With r²SCAN, we obtain for BaAuSi (P213) a bulk modulus of 63 GPa.

Calculations on sylvite (KCl) with r²SCAN yield a bulk modulus of 20 GPa. Measurements on it find a bulk modulus of 17 GPa (300 K, isothermal).

With r²SCAN, we obtain for Li2AgAsS4 (I-42m) a bulk modulus of 40 GPa.

With PBEsol, we obtain for antifluorite K2Se a bulk modulus of 17 GPa.

With r²SCAN, we obtain for Er3CuSiS7 (P63) a bulk modulus of 74 GPa.

With r²SCAN, we obtain for YbPd2Ge2 (I4/mmm) a bulk modulus of 105 GPa.

Calculations on Ti4VN4 (I4/m) with PBEsol yield a bulk modulus of 256 GPa.

Calculations on NiAuIn (Imma) with r²SCAN yield a bulk modulus of 114 GPa.